DFT results

Q: What does r²SCAN give for Li2CdTe2 (P2_1/m) (at 1 GPa)?
A: The d_max from Te to its first coordination shell is 3.389 angstrom and the change in cell volume is -5.298 %.